{"formula": "hexagonal Sc-Cu-Ga compound Sc6CuGa2", "sg": "P-62m", "xc": "DFT-PBEsol", "unit cell volume (9 atoms) [Å³]": 179.9}
{"formula": "tetragonal Mg-Pd-Ga compound Mg4PdGa", "sg": "I422", "xc": "PET-OMat-S (machine-learned potential)", "cell volume (Z = 2) [Å³]": 235.5}
{"formula": "tetragonal ZnLi2SiTe4", "sg": "I-42m", "xc": "r2SCAN+rVV10", "cell volume V [Å³]": 454.1, "number of formula units Z": 2, "volume per atom [Å³]": 28.38}
{"formula": "rhombohedral zirconium indium nitride (Zr2InN)", "sg": "R3m", "xc": "MACE-MPA-0 (machine-learned potential)", "unit cell volume (hexagonal axes, Z = 3) [Å³]": 210.2, "volume per atom [Å³]": 17.52}
{"formula": "hexagonal Li3Sb", "sg": "P63/mmc", "xc": "DFT-r2SCAN", "volume of the unit cell (Z = 2) [Å³]": 157.9, "volume per atom [Å³]": 19.74}
{"formula": "cubic lanthanum copper boride (LaCu3B)", "sg": "Pm-3m", "xc": "DFT-HSE06", "unit cell volume (Z = 1) [Å³]": 77.41}
{"formula": "trigonal hafnium ruthenium nitride (HfRu2N3)", "sg": "P-3m1", "xc": "AM05", "volume of the unit cell (6 atoms) [Å³]": 59.39}
{"formula": "rhombohedral Ti3MgLa2Ra2O12", "sg": "R-3m", "xc": "DFT-r2SCAN", "unit cell volume (hexagonal axes, Z = 3) [Å³]": 763.8}
{"formula": "monoclinic indium titanium oxide (In2Ti2O7)", "sg": "C2/m", "xc": "DFT-r2SCAN", "unit cell volume (22 atoms) [Å³]": 301.2}
{"formula": "rhombohedral rubidium lithium bismuth chloride (RbLi2BiCl6)", "sg": "R-3", "xc": "DFT-r2SCAN", "cell volume V (hexagonal axes, Z = 3) [Å³]": 904.6}
{"formula": "monoclinic ZrNa2RbKS3Se", "sg": "Cm", "xc": "DFT (LDA)", "remark": "doubtful: the cells may differ in a second way, such as a distortion that only some of them made, so their differences needn't come from the stated change", "unit cell volume (18 atoms) [Å³]": 588.6}
{"formula": "orthorhombic Ba5Sb3P", "sg": "Cmc21", "xc": "DFT-PBEsol", "unit-cell volume (Z = 4) [Å³]": 1353, "volume per atom [Å³]": 37.60}
{"formula": "rhombohedral GaInSSe", "sg": "R3m", "xc": "DFT (LDA)", "unit cell volume (hexagonal axes) [Å³]": 579.7, "number of formula units Z": 6}
{"formula": "tetragonal Fe-Co-Al compound FeCo3Al2", "sg": "P4/mmm", "xc": "DFT-PBEsol", "conventional cell volume (Z = 1) [Å³]": 67.36}
{"formula": "tetragonal strontium iron phosphide (SrFe2P2)", "sg": "I4/mmm", "xc": "DFT-r2SCAN", "cell volume [Å³]": 177.3, "number of formula units Z": 2, "volume per atom [Å³]": 17.73}
{"formula": "tetragonal cadmium zinc chromium telluride (Cd8Zn23CrTe32)", "sg": "P-42m", "xc": "r2SCAN+rVV10", "unit cell volume (64 atoms) [Å³]": 1902, "volume per atom [Å³]": 29.72}
{"formula": "hexagonal magnesium scandium carbide (MgSc2C2)", "sg": "P-6m2", "xc": "DFT-PBE", "volume of the conventional unit cell (5 atoms) [Å³]": 78.71, "volume per atom [Å³]": 15.74}
{"formula": "orthorhombic Y-Ir-Cu compound Y2Ir2Cu", "sg": "Immm", "xc": "N12", "volume of the conventional unit cell (Z = 2) [Å³]": 191.2}
{"formula": "orthorhombic barium cadmium copper oxide (BaCd2CuO4)", "sg": "Amm2", "xc": "DFT-HSE06", "conventional cell volume [Å³]": 277.0, "number of formula units Z": 2, "volume per atom [Å³]": 17.31}
{"formula": "rhombohedral Ag-Ga-Al compound Ag2GaAl4", "sg": "R-3m", "xc": "DFT-r2SCAN", "unit cell volume (hexagonal axes, Z = 3) [Å³]": 346.2}
{"formula": "monoclinic calcium lead hafnium oxide (Ca7PbHf12O32)", "sg": "Cm", "xc": "DFT-r2SCAN", "unit cell volume [Å³]": 1482, "number of atoms in the cell": 104}
{"formula": "triclinic V-Ni compound VNi5", "sg": "P-1", "xc": "DFT-PBEsol", "volume of the conventional unit cell (Z = 1) [Å³]": 63.67, "volume per atom [Å³]": 10.61}
{"formula": "trigonal SrLi2GeO4", "sg": "P3121", "xc": "DFT-r2SCAN", "conventional cell volume [Å³]": 286.6, "number of formula units Z": 3}
{"formula": "Hf2Ti3N5", "sg": "I4/mmm", "xc": "PET-OMat-S (machine-learned potential)", "conventional cell volume [Å³]": 211.3, "number of atoms in the cell": 20}
{"formula": "hexagonal Hf-Pt-Al compound Hf6PtAl2", "sg": "P-62m", "xc": "DFT-r2SCAN", "unit-cell volume [Å³]": 181.3, "number of atoms in the cell": 9}
{"formula": "hexagonal GaBAs2", "sg": "P-6m2", "xc": "DFT (LDA)", "unit cell volume [Å³]": 88.86, "number of formula units Z": 1}
{"formula": "monoclinic palladium niobium oxide (PdNb2O6)", "sg": "C2/m", "xc": "DFT-r2SCAN", "unit-cell volume [Å³]": 226.3, "number of atoms in the cell": 18, "volume per atom [Å³]": 12.57}
{"formula": "Na2IrO3", "sg": "C2/m", "xc": "vdW-DF-cx", "volume of the conventional unit cell [Å³]": 273.8, "number of atoms in the cell": 24}
{"formula": "rhombohedral rubidium scandium zirconium nitride (RbSc4Zr3N8)", "sg": "R-3m", "xc": "DFT-r2SCAN", "unit cell volume (hexagonal axes) [Å³]": 610.1, "number of formula units Z": 3}
{"formula": "PdSnSeS2", "sg": "C2/m", "xc": "r2SCAN+rVV10", "volume of the conventional unit cell (Z = 4) [Å³]": 488.1, "volume per atom [Å³]": 24.41}
{"formula": "cubic Tb-Tl compound TbTl3", "sg": "Pm-3m", "xc": "DFT-PBEsol", "remark": "not the ground state", "unit cell volume (4 atoms) [Å³]": 102.7}
{"formula": "hexagonal Ba-Sn compound BaSn3", "sg": "P63/mmc", "xc": "DFT-PBEsol", "cell volume [Å³]": 243.3, "number of atoms in the cell": 8}